Calculated properties

compound & space group & case & method & calculated E$_{gap}$ [eV] \\
\hline
Tl2PtF6 & Fm-3m & on the lattice of Cs2PtF6 & HSE06 hybrid DFT & 4.55 \\
Cr1 N3 Y2 & No. 71 & - & r2SCAN meta-GGA & 0.00 \\
Sn2 Y1 Zr1 & No. 6 & - & r2SCAN+SOC & 0.00 \\
At4 Na3 Tl1 & No. 65 & - & r2SCAN+rVV10 & 2.97 \\
TaZn3 & P63/mmc & (0001) surface, 15.5 Å film & HSE06 hybrid DFT & 0.00 \\
As5 Ge3 Sc1 & No. 129 & - & r2SCAN+rVV10 & 0.00 \\
Al6 Co4 Ni1 Rh1 & No. 44 & -0.5% uniaxial strain along [001] & HSE06 hybrid DFT & 0.00 \\
As12 Be8 Cr1 P4 Si7 & No. 1 & - & HSE06 hybrid DFT & 1.23 \\
Al1 Au1 Mn2 & No. 216 & - & r2SCAN meta-GGA & 0.00 \\
ScSH & P-6m2 & - & DFT-LDA & 0.66 \\
Ag1 Cu3 Pd2 & - & slab model of the (101) surface, about 8 Å thick ({310} on the underlying cubic axes) & HSE06 hybrid DFT & 0.00 \\
Cu2 Np1 O4 Sb2 Se2 & No. 12 & - & HSE06 hybrid DFT & 1.31 \\